Compound; Space group; System; Functional; Electronic heat capacity coefficient γ [mJ/(mol K²)]
MoPO₅; C2/c; at 2 GPa; PBEsol+DMFT; 29.960